Simulation summary

C6H10ClNPbS2 (P-1) by rVV10 (remark: doubtful: it relaxed to a cell whose proportions differ from the given one's by over 8%) => conduction-band effective mass 1.42 m_0
Zn$_6$Ir$_2$Mg (#166) by DFT-r2SCAN => Zn quadrupolar coupling constant C$_Q$ (absolute value) 16.3 MHz, highest zero-field quadrupole resonance frequency of the Zn nuclei 4.87 MHz
La2IrAgC (P4/mmm) by DFT-r2SCAN => mean La Bader volume 22.4 Å3, mean Ir Bader volume 26.5 Å3, mean Ag Bader volume 29.2 Å3, mean C Bader volume 11.9 Å3
ThFeAsN (P4/nmm), double counting: following, bands: pbesol, kelvin: 600 by PBEsol+DMFT at 600 K => magnetic-ion share of the DMFT DOS at the gap edge where that share is smaller (0 if gapless or if a wide band sets the gap) 0.00 %
melt-quenched amorphous InGaZnO₄, cadmium on the zinc site by DFT-HSE06 (remark: this method missed its lab check; a learned potential made the glass) => site-to-site standard deviation of the vertical transition level (+1 → 0) relative to the valence band maximum 0.06 eV
Fe$_4$ScP$_2$ (#136), platinum at the iron position, 1 in 16 by DFT-HSE06 => DOS within ~0.4 eV of E$_F$ 0.273 states/eV per atom, spin polarization P close to the Fermi level -42.87 %, net spin magnetization integrated over the cell 41.15 Bohr magnetons, maximum site-projected spin moment 3.052 Bohr magnetons
VNb$_3$S$_6$(10$\bar{1}$0) surface (#182), Nb$_2$VS$_4$ termination above Nb$_2$VS$_4$ by DFT-r2SCAN => vacuum work function 4.3 eV
Ba2SiTe5 (Pnma) by DFT-HSE06 => calculated minimum direct band gap 0.89 eV, calculated band gap with SOC 0.62 eV, calculated SOC-corrected minimum direct gap 0.85 eV
Al$_7$Ag$_4$(20$\bar{3}$) surface (#12) by DFT-r2SCAN => surface formation energy 0.9 J/m^2
ZnCd$_3$Mg$_2$S$_6$ (#21) by DFT-r2SCAN => mass density 3.803 g/cc, average nearest-neighbor distance 2.433 Å, lattice parameter a 5.721 Å, length of lattice vector b 17.17 Å, c-axis lattice parameter 5.722 Å, mean S-site bond distance (CN = 4) 2.479 Å
GeSiO$_4$ (#152) by DFT-r2SCAN => percentage lattice strain Δa/a at 1% volume dilatation 0.39, percent change in lattice parameter c per 1% change in volume 0.21
TiNb6Al (R-3m) by DFT-r2SCAN => Allen-Dynes logarithmic average frequency ω$_{ln}$ calculated with the r2SCAN functional 15.0 meV, r2SCAN London penetration depth λ$_L$ in the clean limit 55 nm, ξ$_{clean}$ (r²SCAN) 22 nm, superconducting gap variation over the Fermi surface (r2SCAN) 35 %, r2SCAN product λ⟨ω²⟩ of EPC constant and mean square phonon frequency 316 meV², pair-breaking current density in the absence of defects 150 MA/cm²
AuMgLaP$_2$ (#156) by DFT-r2SCAN => peak electromechanical coupling k² of the shear thickness mode 3.7 %, maximum effective transverse piezoelectric coefficient e$_{31}$,f 0.88 C/m², maximum piezoelectric energy-harvesting figure of merit (FOM) 3.8 GPa
AuFr$_3$Cl$_2$ (#71) by r²SCAN+rVV10 => n(Au 5d) per atom summed over filled states 10, band center ε_5d − E$_{VBM}$ of occupied Au states -1.49 eV, n(Cl 3p) per atom summed over filled states 5.8, band center ε_3p − E$_{VBM}$ of occupied Cl states -1.98 eV
film of Ti$_3$Al(10$\bar{1}$0) on triclinic HfZrO$_4$(110) [baddeleyite (110)] by r²SCAN+rVV10 (remark: this method failed a lab check: work of separation) => work of separation 2.33 J/m^2
DyTlTe$_2$ (#166), at 300 K by r²SCAN+rVV10 => frequency at 50% cumulative lattice thermal conductivity for 100 nm grains 32 cm⁻¹, frequency at 90% cumulative lattice thermal conductivity for 100 nm grains 114 cm⁻¹
Cs3TlW2S8 (P-3m1) by r²SCAN + SOC => VB spin splitting 0.00 meV, valence-band spin-splitting constant 0.00 eV Å, SOC-induced conduction-band spin splitting 0.00 meV, spin-splitting parameter α of the conduction band 0.00 eV Å
In$_3$Au$_2$RhY$_3$ (#189) by DFT-r2SCAN => NN Rh–In separation 2.75 Å, NN Au–In separation 2.93 Å, NN Y–Au separation 3.05 Å
GaAs(100)/ZnSnP$_2$(100), coincidence cell 2 by r²SCAN+rVV10 with dielectric-dependent hybrid r²SCAN band edges (remark: not checked against measurements) => hole barrier from GaAs into ZnSnP$_2$ 0.25 eV, electron barrier from ZnSnP$_2$ into GaAs -0.19 eV; vs observed: the interface of GaAs with ZnSnP2: valence band offset = 0.13 eV (GaAs's edge is the higher, staggered gaps), conduction band offset = 0.03 eV (in size, staggered gaps)
VRb$_2$OF$_5$ (#107) by DFT-r2SCAN => volume per atom 17 A^3/atom
Ir$_4$Sc$_5$Si$_{10}$ (#127) by DFT-r2SCAN => root-mean-square Fermi speed ⟨v_F²⟩^(1/2) 3.72 10⁵ m/s, plasma frequency along the a axis 1.93 eV, ω$_p$ (E ∥ b) 1.93 eV, c-axis plasma energy ħω_p 4.08 eV
LuSrIO$_6$ (#163) by DFT-r2SCAN => ΔH$_f$ -2.1 eV atom⁻¹
BeGdRbS$_3$ (#63) by r²SCAN+rVV10 shifted to the HSE06 gap => E$_{onset}$ (direct absorption, α = 1/μm) 3.66 eV, calculated energy difference ΔE (absorption onset minus band gap) 0.14 eV, E$_{onset}$ (direct absorption, α = 10/μm) 4.05 eV, direct contribution to the absorption coefficient at 589 nm 0.00 per μm, ideal solar cell efficiency η (thickness L = 0.5 μm, direct absorption) 0.7 %
Rh$_6$FeMn (#123) by DFT-r2SCAN => net spin moment 0.1 μB per atom